1. NaLi2Ge2 in R-3m: the learned potential PET-MAD, at its own relaxed structure and not DFT's V0 (MLIP-relaxed structure) 21.39 Å³/atom, formation energy from a machine learning potential at its own optimized geometries -0.235 eV atom⁻¹, MLIP energy above competing phases (MLIP-relaxed structures) 79 meV per atom
2. tetragonal MnGaAl in P4/nmm: r2SCAN meta-GGA cell volume per atom 14.5 Å³/atom
3. LiY2Pt in Fm-3m: r2SCAN meta-GGA cell volume per atom 21.8 Å³/atom
4. LiMgAgSn in F-43m: LDA (VWN) DOS within ~0.2 eV of EF 0.187 states/eV per atom, average Fermi velocity 8.935 10⁵ m/s